## tetragonal Ba4 F6 O1 in P4$_{2}$/nmc, no. 137
r2SCAN results
conduction-band Fröhlich electron–phonon coupling constant: 3.90
electron polaron binding energy E$_{p}$: 181 meV
m*$_{pol}$ (electron): 1.4 m₀
mean polar LO phonon energy: 44 meV